Calculated properties

According to SG4, ZrVAg [P4/nmm] has a formation energy of -0.02 eV/atom. According to DFT-PBEsol, Nb3In [P4/mmm] has a formation energy of -0.05 eV/atom.